Calculated properties

Compound & expt. & Theory & Highest phonon at Γ with LO-TO splitting [cm⁻¹] & LO phonon at Γ [cm⁻¹] \\
\hline
B1 CaSe & zone-centre LO phonon 220 cm⁻¹ & LDA & 268 & 268 \\